DFT results

r²SCAN gives the magnesium palladium platinum boride Mg2Pd4Pt2B (space group I4/mmm, tetragonal) a volume of 14.6 Å³ per atom. r2SCAN+U gives Sr2EuCu2NbO8 (space group I4/mcm, tetragonal) a volume of 12.5 Å³ per atom. r²SCAN predicts that the Y-Ir-Ga compound Y2Ir2Ga (space group C2/c, monoclinic) has a density of 10.36 g/cm³, an energy above competing phases of -22 meV/atom, a cohesive energy of 6.01 eV/atom and a states at Fermi level of 0.64 per eV per atom. Experimentally, PbO (P4/nmm) has a = 3.99 Å (red, tetragonal, X-ray diffraction). r2SCAN+rVV10 predicts that tetragonal PbO has a lattice constant a of 3.991 Å and a lattice constant c of 4.993 Å. r²SCAN predicts that the scandium magnesium nitride Sc2MgN (space group P6_3/mmc, hexagonal) has a computed band gap of 0.00 eV. r²SCAN predicts that the Ta-W-Mo compound Ta4W5Mo4 (space group C2/m, monoclinic) has an absorption of a small sphere in water (400 to 700 nm) of 11 μm²/μm³ and an absorption of a small sphere in water (700 to 1350 nm) of 4.1 μm²/μm³. r2SCAN with HSE06 band edges predicts that C49-TiSi2 on a Si(001) substrate, with Zr segregated at the interface (remark: this method failed its lab check) has an electron barrier of 0.53 eV and a hole barrier of 0.59 eV. r²SCAN predicts that the Cr-Co-Ir compound Cr2Co3Ir3 (space group P-6m2, hexagonal) has a field gradient Vzz (Co) of -1.91 ×10²¹ V/m², a field gradient's asymmetry (Co) of 0.51, a quadrupole coupling size (Co) of 19.4 MHz and a highest NQR line (Co) of 4.05 MHz. r²SCAN predicts that the Rh-Ga compound Rh7Ga (space group Fm-3m, cubic) has a plasma frequency of 7.47 eV, a rms Fermi velocity of 5.54 ×10⁵ m/s and a resistivity times mean free path of 5.15 ×10⁻¹⁶ Ω m². r²SCAN gives 119Sn Mössbauer spectroscopy of Nb-Fe-Ni-Sn compound Nb2FeNiSn2 (space group I-42d, tetragonal) an isomer shift against CaSnO3 or SnO2 (Sn) of 1.45 mm/s, a quadrupole splitting (Sn) of 0.17 mm/s, a field gradient Vzz (Sn) of -1.82 ×10²¹ V/m² and a field gradient's asymmetry (Sn) of 0.87. r²SCAN gives the lanthanum plutonium nitride LaPuN2 (space group R-3m, rhombohedral) a states at Fermi level with spin-orbit coupling of 0.37 per eV per atom. r²SCAN gives the Hf-Zr-In compound Hf2Zr3In (space group Pmc2_1, orthorhombic) a states at Fermi level with spin-orbit coupling of 0.92 per eV per atom.